Calculated properties

compound; space group; functional; conventional cell volume (2 atoms) [Å³]
Os; P63/mmc; RPBE; 28.84